Computed values

- MgHgSe₂ in Pmn2₁: r²SCAN+rVV10 isochoric heat capacity (50 K) 41.2 J/(mol K), isochoric heat capacity (100 K) 68.4 J/(mol K), isochoric heat capacity (200 K) 88.8 J/(mol K), isochoric heat capacity (298 K) 94.4 J/(mol K), isochoric heat capacity (600 K) 98.4 J/(mol K), isochoric heat capacity (1000 K) 99.2 J/(mol K)
- monoclinic Lu2O3 in C2/m: r²SCAN isochoric heat capacity (50 K) 21.5 J/(mol K), isochoric heat capacity (100 K) 47.5 J/(mol K), isochoric heat capacity (200 K) 83.0 J/(mol K), isochoric heat capacity (298 K) 101.0 J/(mol K), isochoric heat capacity (600 K) 117.5 J/(mol K), isochoric heat capacity (1000 K) 122.0 J/(mol K) [measured: Lu2O3 (Ia-3): heat capacity = 101.8 J/(mol K) (298.15 K)]
- potassium yttrium diphosphate (KYP2O7) in P2₁/c: r²SCAN isochoric heat capacity (50 K) 45 J/(mol K), isochoric heat capacity (100 K) 92 J/(mol K), isochoric heat capacity (200 K) 150 J/(mol K), isochoric heat capacity (298 K) 185 J/(mol K), isochoric heat capacity (600 K) 239 J/(mol K), isochoric heat capacity (1000 K) 260 J/(mol K)
- Ta2S in Pbcm: r²SCAN isochoric heat capacity (50 K) 19.5 J/(mol K), isochoric heat capacity (100 K) 42.9 J/(mol K), isochoric heat capacity (200 K) 62.4 J/(mol K), isochoric heat capacity (298 K) 68.7 J/(mol K), isochoric heat capacity (600 K) 73.2 J/(mol K), isochoric heat capacity (1000 K) 74.1 J/(mol K)
- KSnAs in P6₃mc: r²SCAN+rVV10 isochoric heat capacity (50 K) 33.0 J/(mol K), isochoric heat capacity (100 K) 56.7 J/(mol K), isochoric heat capacity (200 K) 69.3 J/(mol K), isochoric heat capacity (298 K) 72.3 J/(mol K), isochoric heat capacity (600 K) 74.1 J/(mol K), isochoric heat capacity (1000 K) 74.7 J/(mol K)
- ZnPtF₆ in R3̄: r²SCAN isochoric heat capacity (50 K) 32.8 J/(mol K), isochoric heat capacity (100 K) 80.0 J/(mol K), isochoric heat capacity (200 K) 136.8 J/(mol K), isochoric heat capacity (298 K) 163.2 J/(mol K), isochoric heat capacity (600 K) 188.8 J/(mol K), isochoric heat capacity (1000 K) 195.2 J/(mol K)
- La₂(C₃H₂O₆)₃·6H₂O in R32: r²SCAN+rVV10 isochoric heat capacity (50 K) 132 J/(mol K), isochoric heat capacity (100 K) 281 J/(mol K), isochoric heat capacity (200 K) 488 J/(mol K), isochoric heat capacity (298 K) 647 J/(mol K), isochoric heat capacity (600 K) 922 J/(mol K), isochoric heat capacity (1000 K) 1086 J/(mol K)
- AgGaSeS in Cc: r²SCAN isochoric heat capacity (50 K) 36.8 J/(mol K), isochoric heat capacity (100 K) 63.6 J/(mol K), isochoric heat capacity (200 K) 86.4 J/(mol K), isochoric heat capacity (298 K) 93.2 J/(mol K), isochoric heat capacity (600 K) 98.0 J/(mol K), isochoric heat capacity (1000 K) 99.2 J/(mol K)
- barium gallate (BaGa2O4) in Cmc2₁: r²SCAN isochoric heat capacity (50 K) 31.5 J/(mol K), isochoric heat capacity (100 K) 69.3 J/(mol K), isochoric heat capacity (200 K) 112.7 J/(mol K), isochoric heat capacity (298 K) 136.5 J/(mol K), isochoric heat capacity (600 K) 162.4 J/(mol K), isochoric heat capacity (1000 K) 170.1 J/(mol K)
- MgSc2SnO6 in R3: r²SCAN isochoric heat capacity (50 K) 15 J/(mol K), isochoric heat capacity (100 K) 59 J/(mol K), isochoric heat capacity (200 K) 144 J/(mol K), isochoric heat capacity (298 K) 188 J/(mol K), isochoric heat capacity (600 K) 231 J/(mol K), isochoric heat capacity (1000 K) 243 J/(mol K)
- V5S6 in P-31c: r²SCAN isochoric heat capacity (50 K) 32 J/(mol K), isochoric heat capacity (100 K) 114 J/(mol K), isochoric heat capacity (200 K) 210 J/(mol K), isochoric heat capacity (298 K) 242 J/(mol K), isochoric heat capacity (600 K) 266 J/(mol K), isochoric heat capacity (1000 K) 272 J/(mol K)
- HgAl₂S₄ in Fd3̄m: r²SCAN isochoric heat capacity (50 K) 32.2 J/(mol K), isochoric heat capacity (100 K) 77.7 J/(mol K), isochoric heat capacity (200 K) 133.7 J/(mol K), isochoric heat capacity (298 K) 153.3 J/(mol K), isochoric heat capacity (600 K) 168.7 J/(mol K), isochoric heat capacity (1000 K) 172.2 J/(mol K)
- ZnFeF₄ in Cmmm: r²SCAN+U isochoric heat capacity (50 K) 23.4 J/(mol K), isochoric heat capacity (100 K) 64.8 J/(mol K), isochoric heat capacity (200 K) 111.6 J/(mol K), isochoric heat capacity (298 K) 129.6 J/(mol K), isochoric heat capacity (600 K) 144.0 J/(mol K), isochoric heat capacity (1000 K) 147.6 J/(mol K)
- BaPtTeO₆ in P312: r²SCAN isochoric heat capacity (50 K) 34.2 J/(mol K), isochoric heat capacity (100 K) 72.0 J/(mol K), isochoric heat capacity (200 K) 130.5 J/(mol K), isochoric heat capacity (298 K) 167.4 J/(mol K), isochoric heat capacity (600 K) 206.1 J/(mol K), isochoric heat capacity (1000 K) 217.8 J/(mol K)
- Cu3AuS2 in P1: r²SCAN isochoric heat capacity (50 K) 60.6 J/(mol K), isochoric heat capacity (100 K) 95.4 J/(mol K), isochoric heat capacity (200 K) 127.2 J/(mol K), isochoric heat capacity (298 K) 138.6 J/(mol K), isochoric heat capacity (600 K) 146.4 J/(mol K), isochoric heat capacity (1000 K) 148.8 J/(mol K)
- TeSeO4 in Cc: r²SCAN isochoric heat capacity (50 K) 30.0 J/(mol K), isochoric heat capacity (100 K) 59.4 J/(mol K), isochoric heat capacity (200 K) 96.0 J/(mol K), isochoric heat capacity (298 K) 116.4 J/(mol K), isochoric heat capacity (600 K) 138.6 J/(mol K), isochoric heat capacity (1000 K) 145.2 J/(mol K)